{"compound": "Ta2Nb", "space_group": "P-3m1, #164", "method": "PBEsol+DMFT", "coefficient of the T-linear term in the electronic heat capacity [mJ/(mol K²)]": 9.141}
{"compound": "Pd3TeSe", "space_group": "R3", "method": "PBEsol+DMFT", "coefficient of the T-linear term in the electronic heat capacity [mJ/(mol K²)]": 4.330}
{"compound": "Mo15Ru", "space_group": "Pm-3m, #221", "method": "PBEsol+DMFT", "coefficient of the T-linear term in the electronic heat capacity [mJ/(mol K²)]": 27.33}
{"compound": "Sc3CoPt2", "space_group": "P4/mmm, #123", "system": "pressure: 4 GPa", "method": "PBEsol+DMFT", "coefficient of the T-linear term in the electronic heat capacity [mJ/(mol K²)]": 14.274}
{"compound": "Ni4PdAlGa2", "space_group": "P4/mmm, #123", "method": "PBEsol+DMFT", "coefficient of the T-linear term in the electronic heat capacity [mJ/(mol K²)]": 12.080}
{"compound": "TiZrWN3", "space_group": "P-6", "method": "PBEsol+DMFT", "coefficient of the T-linear term in the electronic heat capacity [mJ/(mol K²)]": 7.722}
{"compound": "Co3NiAl3", "space_group": "R3m, #160", "method": "PBEsol+DMFT", "coefficient of the T-linear term in the electronic heat capacity [mJ/(mol K²)]": 47.600}
{"compound": "TaVPd10", "space_group": "C2/m, #12", "method": "PBEsol+DMFT", "coefficient of the T-linear term in the electronic heat capacity [mJ/(mol K²)]": 55.70}
{"compound": "CoPtNiSi3", "space_group": "Pmm2, #25", "system": "-2.4% uniaxial deformation along [100]", "method": "PBEsol+DMFT", "coefficient of the T-linear term in the electronic heat capacity [mJ/(mol K²)]": 8.730}
{"compound": "Sc2CoAl4Ge2", "space_group": "I4/mmm", "system": "-3.6% biaxial strain in the (100) plane", "method": "PBEsol+DMFT", "coefficient of the T-linear term in the electronic heat capacity [mJ/(mol K²)]": 6.831}
{"compound": "Ni3Cu", "space_group": "I4/mmm, #139", "method": "PBEsol+DMFT", "coefficient of the T-linear term in the electronic heat capacity [mJ/(mol K²)]": 48.12}
{"compound": "CaLuCo2Ge2", "space_group": "C2/m", "method": "PBEsol+DMFT", "coefficient of the T-linear term in the electronic heat capacity [mJ/(mol K²)]": 17.610}